PBEsol predicts that SnCu2S3 [Imm2] (+2% biaxial strain in the (001) plane, other dimensions held) has a min. optical phonon freq. at Γ (imag. as negative) of 67.38 cm^-1. r²SCAN+rVV10 predicts that amorphous SiC:H (61 at.% Si, 5 at.% C and 34 at.% H, 2.059 g/cm3) (remark: a learned potential made the glass; the alloy has partly unmixed) has a Cahill–Pohl κ_min at 300 K of 1.1 W/(m K), a high-temperature limit of the Cahill-Pohl minimum thermal conductivity of 1.4 W/(m K), a speed of sound (longitudinal) of 7.00 km s⁻¹ and a transverse elastic wave velocity of 3.94 km s⁻¹. Experiment gives RbSb (P212121) a density of 4.08 g/cm³ (X-ray). r²SCAN+rVV10 predicts that RbSb [P21/c] has a crystallographic density D_x of 4.16 g/cm³, an E_compound − E_competing phases of -43 meV per atom and an energy of cohesion of 2.38 eV atom⁻¹. r2SCAN gives ScY2As2 [P4/mbm] a shear modulus of elasticity of 51.5 GPa, an elastic modulus (E) of 128 GPa, a Poisson coefficient of 0.24, a crystallographic density D_x of 5.44 g/cm³, an incompressibility K of 82.9 GPa and a universal anisotropy index A^U of 0.12. HSE06 gives Cu2B2Se3S [C2] a calculated smallest valence-to-conduction band separation at the same k-point of 2.36 eV, a calculated E_g^SOC of 2.33 eV, a crystallographic density D_x of 5.34 g/cm³ and an E_compound − E_competing phases of 6 meV per atom. r²SCAN+rVV10 with the gap of HSE06, with independent particles predicts that wolframite-type WMgO4 [P2/c] has a largest principal refractive index in the long-wavelength limit of 2.15 and a single-oscillator energy E_0 of 8.5 eV. PBEsol gives NiCoFe5 [Cm] (-4.5% biaxial strain in the (100) plane) a density of electronic states g(E) within roughly 0.2 eV on either side of the Fermi level of 1.041 states/eV per atom, a spin polarization around the Fermi energy of -40.41 %, a largest local spin magnetic moment μ_spin of 2.524 μ_B, an E_strained − E_unstrained of 42.43 meV per atom and an average in-plane normal stress (+ tensile, − compressive) of -11.48 GPa. r2SCAN gives AuCuSc4C2 [P-6m2] a density of states at the Fermi level of 0.53 per eV per atom.